With r²SCAN, we obtain for TiVO$_4$ (titanium vanadium oxide) (Pnc2, #30) a volume of the unit cell of 119.0 Å³ and a number of formula units Z of 2.

With optB88-vdW, we obtain for MgBe$_2$P$_2$ (magnesium beryllium phosphide) (P$\bar{3}$m1, #164) a volume of the unit cell (Z = 1) of 71.76 Å³.

With PBEsol, we obtain for AlSb (F-43m) a volume of the unit cell of 233.2 Å³ and a number of formula units Z of 4.

With r²SCAN, we obtain for Be4GeSi2BC3N (R3m) a volume of the unit cell (hexagonal axes, 36 atoms) of 322.2 Å³.

Calculations on K$_2$HfO$_3$ (potassium hafnium oxide) (Cmcm, #63) with r²SCAN yield a volume of the unit cell of 425.0 Å³ and a number of formula units Z of 4.

Calculations on Ge$_9$Sn$_5$ (R3m, #160) with PBEsol yield a volume of the unit cell (hexagonal axes, 42 atoms) of 1133 Å³.

With r²SCAN, we obtain for Ba$_2$MnAlN$_3$ (barium manganese aluminum nitride) (P$\bar{1}$, #2) a volume of the unit cell of 235.9 Å³ and a number of atoms in the cell of 14.

Calculations on Co$_3$MoGeSi$_3$ (R3, #146) with LDA yield a volume of the unit cell (hexagonal axes, 24 atoms) of 282.9 Å³.

Calculations on MoTaCN (Pmm2, #25) with r²SCAN yield a volume of the unit cell (Z = 1) of 42.36 Å³.

Calculations on SnSe$_2$ (tin selenide) (R$\bar{3}$m, #166) with rev-vdW-DF2 yield a volume of the unit cell (hexagonal axes, 9 atoms) of 242.6 Å³.

With r²SCAN+U, we obtain for Li$_3$Hf$_2$V$_3$O$_{10}$ (lithium hafnium vanadium oxide) (P$\bar{1}$, #2) a volume of the unit cell of 202.7 Å³, a number of formula units Z of 1 and a volume per atom of 11.26 Å³.

Calculations on WTeO$_3$Se$_3$ (Cmm2, #35) with LDA yield a volume of the unit cell of 403.9 Å³, a number of formula units Z of 2 and a volume per atom of 25.24 Å³.

Calculations on Sb$_3$As$_5$Te$_6$ (Pm, #6) with PBEsol (remark: doubtful: it relaxed to a cell whose proportions differ from the given one's by over 8%) yield a volume of the unit cell of 380.3 Å³ and a number of formula units Z of 1.

With r²SCAN+D4, we obtain for UO$_3$ (uranium oxide) (P$\bar{1}$, #2) a volume of the unit cell of 105.7 Å³ and a number of atoms in the cell of 8.

Calculations on Na (Im$\bar{3}$m, #229) with r²SCAN yield a volume of the unit cell of 75.34 Å³ and a number of atoms in the cell of 2.

With LDA, we obtain for Fe$_2$WCSn (P4/mmm, #123) (remark: doubtful) a volume of the unit cell (5 atoms) of 60.91 Å³.